formula; theory; result; experiment
arsenolite (arsenic(III) oxide); DFT (r2SCAN); high-frequency dielectric constant ε_∞ (r2SCAN) 2.95; -
B1 potassium bromide; r²SCAN+rVV10; "ρ_calc 2.83 g/cm3; energy relative to competing phases -303 meV per atom; crystal binding energy relative to isolated atoms 3.18 eV per atom"; density = 2.75 g/cm³ (rocksalt), cohesive energy = 142.1 kcal/mol (rocksalt, single crystal, atomization enthalpy from heat of formation)